## LaHf2N3 (P-3m1, no. 164)
r2SCAN results
field gradient Vzz (La): -25.0 ×10²¹ V/m²
field gradient's asymmetry (La): 0.00
quadrupole coupling size (La): 125 MHz
highest NQR line (La): 26.7 MHz
field gradient Vzz (Hf): 7.89 ×10²¹ V/m²
field gradient's asymmetry (Hf): 0.00

## Zr2GeSiSe2 (P-4m2, no. 115)
r2SCAN results
field gradient Vzz (Zr): -0.45 ×10²¹ V/m²
field gradient's asymmetry (Zr): 0.87
quadrupole coupling size (Zr): 1.93 MHz
highest NQR line (Zr): 0.521 MHz
field gradient Vzz (Ge): -13.1 ×10²¹ V/m²
field gradient's asymmetry (Ge): 0.00

## Ba3Ga3NbSi2O14 (P321)
r2SCAN results
field gradient Vzz (Ba): -7.37 ×10²¹ V/m²
field gradient's asymmetry (Ba): 0.92
quadrupole coupling size (Ba): 42.0 MHz
highest NQR line (Ba): 23.8 MHz
field gradient Vzz (Ga): -6.82 ×10²¹ V/m²
field gradient's asymmetry (Ga): 0.01

## Sr2AgAu7 (P-4m2, no. 115)
r2SCAN results
field gradient Vzz (Sr): 4.09 ×10²¹ V/m²
field gradient's asymmetry (Sr): 0.18
quadrupole coupling size (Sr): 30.2 MHz
highest NQR line (Sr): 5.02 MHz
field gradient Vzz (Ag): 6.19 ×10²¹ V/m²
field gradient's asymmetry (Ag): 0.00

## Na3CeSc2S6 (C2/m, no. 12)
r2SCAN results
field gradient Vzz (Sc): 0.29 ×10²¹ V/m²
field gradient's asymmetry (Sc): 0.43
quadrupole coupling size (Sc): 1.52 MHz
highest NQR line (Sc): 0.319 MHz

## La2Rh4GaP3 (P-4m2, no. 115)
r2SCAN results
field gradient Vzz (La): -3.89 ×10²¹ V/m²
field gradient's asymmetry (La): 0.74
quadrupole coupling size (La): 19.4 MHz
highest NQR line (La): 3.91 MHz
field gradient Vzz (Ga): -6.51 ×10²¹ V/m²
field gradient's asymmetry (Ga): 0.00

## Mg2ScPN4 (Pmn2_1, no. 31)
r2SCAN results
field gradient Vzz (Mg): -0.85 ×10²¹ V/m²
field gradient's asymmetry (Mg): 0.89
quadrupole coupling size (Mg): 4.11 MHz
highest NQR line (Mg): 1.11 MHz
field gradient Vzz (Sc): 4.02 ×10²¹ V/m²
field gradient's asymmetry (Sc): 0.91

## BaAg2SiSe2S2 (C2, no. 5)
r2SCAN+rVV10 results
field gradient Vzz (Si): 0.98 ×10²¹ V/m²
field gradient's asymmetry (Si): 0.40
field gradient Vzz (Se): 22.0 ×10²¹ V/m²
field gradient's asymmetry (Se): 0.85
field gradient Vzz (S): 9.49 ×10²¹ V/m²
field gradient's asymmetry (S): 0.81

## Fr2ReI6 (Fm-3m, no. 225)
r2SCAN+rVV10 results
field gradient Vzz (Fr): 0.11 ×10²¹ V/m²
field gradient's asymmetry (Fr): 0.00
field gradient Vzz (I): 49.3 ×10²¹ V/m²
field gradient's asymmetry (I): 0.00
quadrupole coupling size (I): 821 MHz
highest NQR line (I): 246 MHz

## Sr3IrAg (C2/m, no. 12)
r2SCAN results
field gradient Vzz (Ag): -6.52 ×10²¹ V/m²
field gradient's asymmetry (Ag): 0.06

## HfTiAs2 (P-3m1, no. 164)
r2SCAN results
field gradient Vzz (Hf): -22.9 ×10²¹ V/m²
field gradient's asymmetry (Hf): 0.00
quadrupole coupling size (Hf): 1870 MHz
highest NQR line (Hf): 401 MHz
field gradient Vzz (Ti): -5.64 ×10²¹ V/m²
field gradient's asymmetry (Ti): 0.00

## NpSi3 (Pm-3m, no. 221)
r2SCAN results
field gradient Vzz (Si): 5.44 ×10²¹ V/m²
field gradient's asymmetry (Si): 0.00

## CeSbTe (Pnma, no. 62)
r2SCAN+rVV10 results
field gradient Vzz (Sb): -42.9 ×10²¹ V/m²
field gradient's asymmetry (Sb): 0.01
quadrupole coupling size (Sb): 563 MHz
highest NQR line (Sb): 169 MHz
field gradient Vzz (Te): -3.54 ×10²¹ V/m²
field gradient's asymmetry (Te): 0.15

## Sr2Pd3Sb2 (P2_1/c, no. 14)
r2SCAN+rVV10 results
field gradient Vzz (Sr): -2.92 ×10²¹ V/m²
field gradient's asymmetry (Sr): 0.98
quadrupole coupling size (Sr): 21.5 MHz
highest NQR line (Sr): 3.29 MHz
field gradient Vzz (Sb): 23.6 ×10²¹ V/m²
field gradient's asymmetry (Sb): 0.30

## BaCu2GaGe (P4/nmm, no. 129)
r2SCAN results
field gradient Vzz (Ba): 1.77 ×10²¹ V/m²
field gradient's asymmetry (Ba): 0.00
quadrupole coupling size (Ba): 10.1 MHz
highest NQR line (Ba): 5.04 MHz
field gradient Vzz (Ga): -2.72 ×10²¹ V/m²
field gradient's asymmetry (Ga): 0.00

## LaAgSn (P6_3/mmc, no. 194)
r2SCAN results
field gradient Vzz (Sn): -4.76 ×10²¹ V/m²
field gradient's asymmetry (Sn): 0.00

## NaTlSe (Pnma)
r2SCAN+rVV10 results
field gradient Vzz (Se): -9.70 ×10²¹ V/m²
field gradient's asymmetry (Se): 0.86

## calcium zirconium selenide (CaZrSe3) (P6_3/mmc, no. 194)
r2SCAN+rVV10 results
field gradient Vzz (Ca): 1.37 ×10²¹ V/m²
field gradient's asymmetry (Ca): 0.00
quadrupole coupling size (Ca): 1.35 MHz
highest NQR line (Ca): 0.290 MHz
field gradient Vzz (Zr): -6.14 ×10²¹ V/m²
field gradient's asymmetry (Zr): 0.00

## Hf5RhSb2 (I4/mcm, no. 140)
r2SCAN results
field gradient Vzz (Rh): -1.22 ×10²¹ V/m²
field gradient's asymmetry (Rh): 0.00
field gradient Vzz (Sb): 15.1 ×10²¹ V/m²
field gradient's asymmetry (Sb): 0.62
quadrupole coupling size (Sb): 198 MHz
highest NQR line (Sb): 55.7 MHz

## PdAg (P-6m2, no. 187)
r2SCAN results
field gradient Vzz (Pd): -1.47 ×10²¹ V/m²
field gradient's asymmetry (Pd): 0.00
quadrupole coupling size (Pd): 23.5 MHz
highest NQR line (Pd): 7.05 MHz
field gradient Vzz (Ag): -3.37 ×10²¹ V/m²
field gradient's asymmetry (Ag): 0.00

## Na2VO(P2O7) (P4bm)
r2SCAN+U results
field gradient Vzz (Na): -0.78 ×10²¹ V/m²
field gradient's asymmetry (Na): 0.49
quadrupole coupling size (Na): 1.97 MHz
highest NQR line (Na): 1.02 MHz
field gradient Vzz (V): 9.19 ×10²¹ V/m²
field gradient's asymmetry (V): 0.00

## Cu2CdGeSe2S2 (Fmm2, no. 42)
r2SCAN results
field gradient Vzz (S): 11.8 ×10²¹ V/m²
field gradient's asymmetry (S): 0.01
quadrupole coupling size (S): 19.8 MHz
highest NQR line (S): 9.88 MHz

## 6H-perovskite Ba3LuRu2O9
r2SCAN results
field gradient Vzz (Lu): 2.71 ×10²¹ V/m²
field gradient's asymmetry (Lu): 0.00
quadrupole coupling size (Lu): 229 MHz
highest NQR line (Lu): 49.0 MHz
field gradient Vzz (Ru): -9.30 ×10²¹ V/m²
field gradient's asymmetry (Ru): 0.00

## Sc5Al (P4/mmm)
r2SCAN results
field gradient Vzz (Al): -1.13 ×10²¹ V/m²
field gradient's asymmetry (Al): 0.00
quadrupole coupling size (Al): 3.99 MHz
highest NQR line (Al): 1.20 MHz